- Au2CuSn4 in C2/m: PET-OMat-S (machine-learned potential) cell volume 330.1 Å³, number of formula units Z 2, volume per atom 23.58 Å³